[r2SCAN+U] Ca4Mg3FeSi8O24 in P1: computed E_g = 3.45 eV